## Cu2GdTlF8 (I422, no. 97)
r2SCAN meta-GGA results
net magnetic moment: 9.0 μB/formula unit

## CaCr2Cl6 (P-1)
r2SCAN+rVV10 results
net magnetic moment: 0.00 μB/formula unit